{"formula": "tetragonal FeNi2Pd", "sg": "P4/mmm", "xc": "phonons alone in PBEsol, with the spins held in order, at 300 K", "resistivity due to electron-phonon scattering at room temperature [uOhm cm]": 2.57, "phonon-limited electron mean free path at room temperature [nm]": 57.8}
{"formula": "monoclinic Y4AgTeSe2", "sg": "P2/m", "xc": "r2SCAN+rVV10", "Vzz(Ag) [×10²¹ V/m²]": -9.02, "Ag quadrupolar asymmetry parameter ηQ": 0.34, "Vzz(Te) [×10²¹ V/m²]": 4.58, "Te quadrupolar asymmetry parameter ηQ": 0.19}
{"formula": "substitutional B at the SiO2/Si(111) interface, Si site, graded interface model", "case": "areal density 0.49 × 10¹⁴ cm⁻²", "xc": "r2SCAN", "remark": "a nearly equal site gives another shift; includes band bending; an idealized interface; this method failed its lab check", "upward shift of the SiO2 band edges relative to silicon caused by the dopant [eV]": 0.20}
{"formula": "monoclinic Ba3MoO6", "sg": "P21/c", "xc": "r2SCAN shifted to the HSE06 gap", "principal refractive index at 589 nm (axis inclined 51° to c)": 2.19, "RI at 589 nm (along b)": 2.20, "refractive index at 589 nm in a direction 16° from the a axis": 2.21}
{"formula": "P63/mmc AuSn(10-11) on I41md NbAs(001), fit 3", "xc": "r2SCAN+rVV10", "shortest interatomic distance across the interface [angstrom]": 2.82}
{"formula": "I4/mcm Ta2Ni(110) on F-43m GaSb(110)", "xc": "r2SCAN+rVV10", "remark": "this method failed a lab check: work of separation", "W_sep [J m-2]": 2.91}
{"formula": "La2IrAgZn", "sg": "P21/m", "xc": "r2SCAN", "average Bader volume of La [Å^3]": 24.4, "average Bader volume of Ir [Å^3]": 26.7, "average Bader volume of Ag [Å^3]": 29.9, "average Bader volume of Zn [Å^3]": 18.3}
{"formula": "MnH2P2O7", "sg": "C2/c", "xc": "r2SCAN+U", "P rms displacement from equilibrium along a, ⟨u_a²⟩^(1/2), at 298 K [angstrom]": 0.080, "RMS atomic displacement (P, b axis, 298 K) [angstrom]": 0.077, "root-mean-square displacement of phosphorus along the c axis at 298 K [angstrom]": 0.087, "O rms displacement from equilibrium along a, ⟨u_a²⟩^(1/2), at 298 K [angstrom]": 0.111, "RMS atomic displacement (O, b axis, 298 K) [angstrom]": 0.096, "root-mean-square displacement of oxygen along the c axis at 298 K [angstrom]": 0.116}
{"formula": "rhombohedral La3InO", "sg": "R-3m", "case": "Ge-for-In substitution, substitution level 1/7", "xc": "r2SCAN+SOC", "remark": "doubtful: it includes the strain energy of another functional's geometry", "substitutional energy [eV]": 0.2}
{"formula": "zincite (ZnO)", "case": "N-for-O substitution complexed with a missing Zn atom", "xc": "r2SCAN", "remark": "N_O–v_Zn can rearrange into a lower defect", "metastable (2+/+) level relative to the valence band maximum [eV]": -0.03, "metastable (+/0) level relative to the valence band maximum [eV]": 0.99, "metastable (0/−) level relative to the valence band maximum [eV]": 0.66, "metastable (−/2−) level relative to the valence band maximum [eV]": 0.75}
{"formula": "CsPb(CO3)F", "sg": "P-6m2", "case": "(0001) surface, ending in PbCO3 over CsF, from the bulk band edges", "xc": "r2SCAN", "surface ionization potential (IP) [eV]": 6.2}
{"formula": "monoclinic RbK2Tl3I6", "sg": "C2/m", "xc": "r2SCAN+rVV10", "Vzz(Rb) [×10²¹ V/m²]": -0.54, "Rb quadrupolar asymmetry parameter ηQ": 0.18, "abs(CQ) for Rb [MHz]": 1.73, "highest nuclear quadrupole resonance frequency of rubidium [MHz]": 0.870, "Vzz(K) [×10²¹ V/m²]": -0.19, "K quadrupolar asymmetry parameter ηQ": 0.15}
{"formula": "tetragonal Y2MgSn", "sg": "P4/mmm", "xc": "r2SCAN", "average Bader volume of Y [Å^3]": 20.9, "average Bader volume of Mg [Å^3]": 19.1, "average Bader volume of Sn [Å^3]": 45.0}
{"formula": "tetragonal TaNi2Si2", "sg": "I4/mmm", "case": "cell parameters taken from HfNi2Si2", "xc": "PBEsol", "computed E_gap [eV]": 0.0}
{"formula": "SbH4Br", "sg": "P4/nmm", "xc": "HSE06+D3", "computed smallest valence-to-conduction band gap at the same k-point [eV]": 4.533, "hole effective mass mh* harmonically averaged over directions [m_e]": 1.035}
{"formula": "monoclinic CaMnSi2O6", "sg": "C2/c", "xc": "r2SCAN+U", "heat of formation [eV/atom]": -3.0, "experiment": "formation enthalpy = -2947.2 kJ/mol, or -3.0546 eV/atom (clinopyroxene, 298 K)"}
{"formula": "MgGe4V2O12", "sg": "P1", "xc": "r2SCAN+U", "K0 [GPa]": 109}
{"formula": "orthorhombic Ga5P2AsSb2", "sg": "Imm2", "xc": "PBEsol", "K0 [GPa]": 66}
{"formula": "K2ThCu2S4", "sg": "C2/m", "xc": "HISS", "cell volume per atom [Å³/atom]": 23}
{"formula": "LaNiCuGaSn", "sg": "P4/nmm", "xc": "r2SCAN", "Fermi-level DOS projected onto La 5d orbitals (per eV per La atom)": 0.84, "Fermi-level DOS projected onto La 4f orbitals (per eV per La atom)": 0.10, "Fermi-level DOS projected onto Ni 3d orbitals (per eV per Ni atom)": 0.60, "Fermi-level DOS projected onto Cu 3d orbitals (per eV per Cu atom)": 0.12, "Fermi-level DOS projected onto Ga 4s orbitals (per eV per Ga atom)": 0.046, "Fermi-level DOS projected onto Ga 4p orbitals (per eV per Ga atom)": 0.71}
{"formula": "tetragonal V4Ru5Zn", "sg": "P4/mmm", "xc": "r2SCAN", "elastic constant C11 [GPa]": 394, "elastic constant C12 [GPa]": 181, "elastic constant C13 [GPa]": 173, "elastic constant C33 [GPa]": 360, "elastic constant C44 [GPa]": 110, "elastic constant C66 [GPa]": 124}
{"formula": "tetragonal Y2Pt5Cu2Zn", "sg": "P4/mbm", "xc": "r2SCAN", "Vzz(Zn) [×10²¹ V/m²]": -2.04, "Zn quadrupolar asymmetry parameter ηQ": 0.00, "abs(CQ) for Zn [MHz]": 6.00, "highest nuclear quadrupole resonance frequency of zinc [MHz]": 1.80}
{"formula": "orthorhombic YCu3Ga2", "sg": "Cmmm", "xc": "r2SCAN", "elastic constant C44 [GPa]": 73.7, "elastic constant C55 [GPa]": 60.7, "elastic constant C66 [GPa]": 58.8}
{"formula": "SmBi2O4I", "sg": "P4/mmm", "xc": "r2SCAN", "ε(0)": 28}
{"formula": "orthorhombic BaSr2MnSe4", "sg": "Cmcm", "xc": "r2SCAN+rVV10 and HSE06", "remark": "has imaginary modes", "high-frequency dielectric constant": 4.98, "optical refractive index": 2.23, "n_max − n_min": 0.026, "reflectance in the transparent region below the gap": 0.145, "electronic polarizability αe [Å³ per formula unit]": 32.6, "ωLO,max [cm^-1]": 253}
{"formula": "VSbS4", "sg": "C2/m", "xc": "r2SCAN+rVV10", "elastic constant C44 [GPa]": 51.7, "elastic constant C55 [GPa]": 34.0, "elastic constant C66 [GPa]": 17.9, "elastic constant C15 [GPa]": -15.2, "elastic constant C25 [GPa]": -7.2, "elastic constant C35 [GPa]": -42.3}
{"formula": "tetragonal BeGeP2", "sg": "I-42d", "case": "Sb-for-Ge substitution, growth conditions most conducive to defect formation", "xc": "r2SCAN with HSE06 band edges", "remark": "further charges may be stable", "formation energy (EF = Eg/2) [eV]": 1.24}
{"formula": "tetragonal BaZrO3", "sg": "I4/mcm", "case": "Zr self-interstitial, growth conditions most conducive to defect formation", "xc": "r2SCAN with HSE06 band edges", "remark": "further charges may be stable", "defect formation energy of the +4 charge state for EF at the valence band edge [eV]": -8.51, "defect formation energy of the +3 charge state for EF at the valence band edge [eV]": -4.96, "defect formation energy of the 0 charge state for EF at the valence band edge [eV]": 7.15, "defect formation energy of the -1 charge state for EF at the valence band edge [eV]": 11.38}
{"formula": "trigonal Nd2O2S", "sg": "P-3m1", "case": "temp. 300 K", "xc": "r2SCAN", "median MFP of heat-carrying phonons [nm]": 74, "thermal-conductivity-weighted median phonon group velocity [km s⁻¹]": 2.7, "median relaxation time of heat-carrying phonons [ps]": 25}
{"formula": "monoclinic Tl3Ca2PaSe6", "sg": "C2/m", "xc": "r2SCAN+rVV10", "hole effective mass at 4° from the c* axis [m_e]": 0.34, "valence-band hole effective mass at an angle of 4° to a [m_e]": 0.96, "effective mass of holes in the b direction [m_e]": 1.1}
{"formula": "monoclinic La8IrAg2", "sg": "C2/m", "xc": "r2SCAN", "absorptive part of the interband relative permittivity at 3 eV": 9.2, "absorptive part of the interband relative permittivity at 5 eV": 5.0}
{"formula": "rhombohedral SrMg4AgIn2", "sg": "R-3m", "xc": "r2SCAN", "average Bader charge of Sr [e]": 1.27, "average Bader charge of Mg [e]": 1.32, "average Bader charge of Ag [e]": -2.09, "average Bader charge of In [e]": -2.24}